Calculated properties

r2SCAN run on CsK₇ in Fm-3m finished: mass per unit volume = 1.03 g/cm3, E_compound − E_competing phases = 12 meV per atom, atomization energy per atom = 0.82 eV atom⁻¹, total density of states (TDOS) at E_F = 0.87 per eV per atom
r2SCAN+U run on Sr₂CoReO₆ in R-3 finished: mean net atomic charge of Sr from Bader analysis = 1.64 e, mean net atomic charge of Co from Bader analysis = 1.44 e, mean net atomic charge of Re from Bader analysis = 2.81 e, mean net atomic charge of O from Bader analysis = -1.26 e